Calculated properties

## Zn₂Rh₄CoGe (P4/mmm)
DFT-r2SCAN results
ε′(633 nm): 0.59
imaginary part of the dielectric constant at a wavelength of 633 nm: 27

## Ca₂.₅Sr₁.₅IrO₆ (R3̄c), statistically disordered mixed crystal
DFT-r2SCAN results
cell volume per atom: 13.5 A^3/atom